Simulation summary

Zr_La in SrLa2S2F4 in No. 139 was studied in r2SCAN with HSE06 band edges (remark: further charges may be stable), where its PL band width W(300 K) for hole capture by the 0 state equals 0.42 eV.

Within r²SCAN, Zr2V3Rh in No. 166 is found to have a Zr 4d projected DOS at the Fermi level (states/eV per Zr atom) of 0.32, a V 3d projected DOS at the Fermi level (states/eV per V atom) of 0.58 and a Rh 4d projected DOS at the Fermi level (states/eV per Rh atom) of 0.19.

Sc4GeO8(100) in No. 12 (10.1 Å slab) was studied in vdW-DF3-opt2, where its surface ionisation energy equals 8.37 eV.

Within HSE06, Li2BaTiS4 in No. 121 is found to have a calculated minimum vertical gap between the valence and conduction bands of 3.19 eV and a calculated band gap including spin-orbit coupling of 3.17 eV.

Within r²SCAN, KBeAs in No. 187 is found to have an energy separation between the two highest valence bands of 0.00 eV.

Vac_O in SrB2O4 in No. 60 (defect on 8d at 0.09, 0.24, 0.59, under the growth conditions where it forms most easily) was studied in r2SCAN with HSE06 band edges, where its formation energy (charge +2, Fermi level at VBM) equals -4.85 eV, its formation energy (charge +1, Fermi level at VBM) equals -1.18 eV, its formation energy (charge 0, Fermi level at VBM) equals 2.23 eV, its formation energy (charge -1, Fermi level at VBM) equals 8.80 eV and its formation energy (charge -2, Fermi level at VBM) equals 16.40 eV.

Interstitial H in Mg9MnO10 in Cmmm was studied in r²SCAN, where its E_b of one added H atom equals -2.94 eV, its partial atomic volume of a single added H atom equals 6.1 Å3 and its ΔM_tot of the cell on adding one H atom equals 1 μB.

Ca2ScPt3Si4 in P-4m2 was studied in r²SCAN, where its bulk modulus B equals 118 GPa.

KBaVCl6 in No. 163 was studied in r2SCAN+U+rVV10, where its magnetic moment at the V site equals 1.76 μB.

Within AM05, CrWN2 in Pmm2 (+1.6% biaxial strain in the (001) plane, other dimensions held) is found to have a DOS near E_F (about ±0.2 eV) of 0.670 states/eV per atom and an average v_F of 3.184 10⁵ m/s.

CrTa2O5N in No. 1 was studied in r2SCAN+U, where its largest local spin moment inside an integration sphere equals 2.44 μB.

Within r²SCAN, YSc2HfAs4 in No. 10 is found to have an elastic modulus c46 of 20.2 GPa.

Pnma YScO3(110) on Cm ScAl3N4(010) [wurtzite (11-20)] was studied in r2SCAN+rVV10, where its work of separation equals 2.50 J m⁻², its shortest interfacial contact distance equals 1.77 Å and its interfacial dipole equals -0.80 eV.

UPd2Al3 in No. 191 was studied in r²SCAN, where its R(450 nm) equals 40 %, its R(550 nm) equals 53 %, its R(633 nm) equals 55 % and its R(650 nm) equals 56 %.

Within r2SCAN+U and HSE06, Ca5Co2Sc2O12 in No. 5 is found to have a static k value of 13.6.

Within HSE06 with spin–orbit coupling, conduction electrons in vacancy-ordered double perovskite Cs2ZrCl6 is found to have a S (300 K, doping 1e+18 cm⁻³) of -742 μV/K, a S (300 K, doping 1e+19 cm⁻³) of -544 μV/K, a S (300 K, doping 1e+20 cm⁻³) of -345 μV/K and a S (300 K, doping 1e+21 cm⁻³) of -147 μV/K.

Within r²SCAN, Y2Pd5Au5 in No. 12 is found to have an atomic volume of 17.6 Å³ per atom.

NaBa3Ti5Ta3O21 in No. 36 was studied in r²SCAN, where its ΔH_f equals -3.26 eV/atom.

Within r2SCAN+rVV10, Ba4As2S in No. 227 is found to have an atomic volume of 43.6 Å³ per atom.

Within OFR2, Sr2Ir2InSi in No. 99 is found to have a DOS near E_F (about ±0.4 eV) of 0.460 states/eV per atom.

Within r²SCAN, TaNb12Sn3 in No. 47 is found to have a Ta 5d projected DOS at the Fermi level (states/eV per Ta atom) of 0.56, a Nb 4d projected DOS at the Fermi level (states/eV per Nb atom) of 1.13, a Sn 5s projected DOS at the Fermi level (states/eV per Sn atom) of 0.026 and a Sn 5p projected DOS at the Fermi level (states/eV per Sn atom) of 0.18.

ZrCuGa2 in No. 123 (P = 1.5 GPa) was studied in SG4, where its atomic volume equals 15.5 Å³ per atom.

Within r2SCAN+U, BaIn2TiF8 in No. 10 is found to have a distance to the convex hull of 127 meV atom⁻¹ and a density of 4.27 g/cm^3.

TiVB4 in P6/mmm was studied in r²SCAN, where its ratio of absorption cross-section to particle volume for a small sphere suspended in water at wavelengths of 400 to 700 nm equals 15 μm²/μm³ and its ratio of absorption cross-section to particle volume for a small sphere suspended in water at wavelengths of 700 to 1350 nm equals 5.6 μm²/μm³.